{"formula": "In8Pd3Sr3", "sg": "Immm", "xc": "DFT-r2SCAN", "reflectance at a wavelength of 450 nm [%]": 58, "reflectance at a wavelength of 550 nm [%]": 57, "reflectance at a wavelength of 633 nm [%]": 60, "reflectance at a wavelength of 650 nm [%]": 60}
{"formula": "Cd2PdMg6", "sg": "P-62m", "xc": "DFT-r2SCAN", "reflectance at a wavelength of 450 nm [%]": 82, "reflectance at a wavelength of 550 nm [%]": 80, "reflectance at a wavelength of 633 nm [%]": 79, "reflectance at a wavelength of 650 nm [%]": 79}
{"formula": "YRhC2", "sg": "Amm2", "xc": "DFT-r2SCAN", "reflectance at a wavelength of 450 nm [%]": 36, "reflectance at a wavelength of 550 nm [%]": 38, "reflectance at a wavelength of 633 nm [%]": 41, "reflectance at a wavelength of 650 nm [%]": 41}
{"formula": "Ga2Zn3Ni4", "sg": "C2/m", "xc": "DFT-r2SCAN", "reflectance at a wavelength of 450 nm [%]": 41, "reflectance at a wavelength of 550 nm [%]": 47, "reflectance at a wavelength of 633 nm [%]": 53, "reflectance at a wavelength of 650 nm [%]": 55}
{"formula": "La2Ni4AsP3", "sg": "P-4m2", "xc": "DFT-r2SCAN", "reflectance at a wavelength of 450 nm [%]": 45, "reflectance at a wavelength of 550 nm [%]": 44, "reflectance at a wavelength of 633 nm [%]": 46, "reflectance at a wavelength of 650 nm [%]": 47}
{"formula": "V (vanadium metal)", "sg": "Fd-3m", "xc": "DFT-r2SCAN", "reflectance at a wavelength of 450 nm [%]": 52, "reflectance at a wavelength of 550 nm [%]": 69, "reflectance at a wavelength of 633 nm [%]": 69, "reflectance at a wavelength of 650 nm [%]": 68}
{"formula": "Al4Pt3NiSr2", "sg": "P-4m2", "xc": "DFT-r2SCAN", "reflectance at a wavelength of 450 nm [%]": 60, "reflectance at a wavelength of 550 nm [%]": 65, "reflectance at a wavelength of 633 nm [%]": 65, "reflectance at a wavelength of 650 nm [%]": 64}
{"formula": "CaLa2As3", "sg": "P-3m1", "xc": "r²SCAN+rVV10", "reflectance at a wavelength of 450 nm [%]": 27, "reflectance at a wavelength of 550 nm [%]": 22, "reflectance at a wavelength of 633 nm [%]": 26, "reflectance at a wavelength of 650 nm [%]": 26}
{"formula": "SrCaGe4", "sg": "Immm", "xc": "DFT-r2SCAN", "reflectance at a wavelength of 450 nm [%]": 48, "reflectance at a wavelength of 550 nm [%]": 39, "reflectance at a wavelength of 633 nm [%]": 38, "reflectance at a wavelength of 650 nm [%]": 38}
{"formula": "ZrVCo4", "sg": "F-43m", "xc": "DFT-r2SCAN", "reflectance at a wavelength of 450 nm [%]": 60, "reflectance at a wavelength of 550 nm [%]": 57, "reflectance at a wavelength of 633 nm [%]": 61, "reflectance at a wavelength of 650 nm [%]": 62}
{"formula": "AuPt3Ba2Ge4", "sg": "P-4m2", "xc": "DFT-r2SCAN", "reflectance at a wavelength of 450 nm [%]": 48, "reflectance at a wavelength of 550 nm [%]": 57, "reflectance at a wavelength of 633 nm [%]": 62, "reflectance at a wavelength of 650 nm [%]": 61}
{"formula": "Ga2Pt4Y", "sg": "P42/mnm", "xc": "DFT-r2SCAN", "reflectance at a wavelength of 450 nm [%]": 54, "reflectance at a wavelength of 550 nm [%]": 57, "reflectance at a wavelength of 633 nm [%]": 60, "reflectance at a wavelength of 650 nm [%]": 59}
{"formula": "CaAu4In2Al", "sg": "R-3m", "xc": "DFT-r2SCAN", "reflectance at a wavelength of 450 nm [%]": 74, "reflectance at a wavelength of 550 nm [%]": 72, "reflectance at a wavelength of 633 nm [%]": 72, "reflectance at a wavelength of 650 nm [%]": 71}
{"formula": "VNbHf2Ge2", "sg": "Immm", "xc": "DFT-r2SCAN", "reflectance at a wavelength of 450 nm [%]": 49, "reflectance at a wavelength of 550 nm [%]": 53, "reflectance at a wavelength of 633 nm [%]": 56, "reflectance at a wavelength of 650 nm [%]": 57}
{"formula": "BaPd3As2", "sg": "C2/m", "xc": "DFT-r2SCAN", "reflectance at a wavelength of 450 nm [%]": 42, "reflectance at a wavelength of 550 nm [%]": 46, "reflectance at a wavelength of 633 nm [%]": 51, "reflectance at a wavelength of 650 nm [%]": 52}
{"formula": "W2Mo5", "sg": "C2/m", "xc": "DFT-r2SCAN", "reflectance at a wavelength of 450 nm [%]": 60, "reflectance at a wavelength of 550 nm [%]": 58, "reflectance at a wavelength of 633 nm [%]": 58, "reflectance at a wavelength of 650 nm [%]": 58}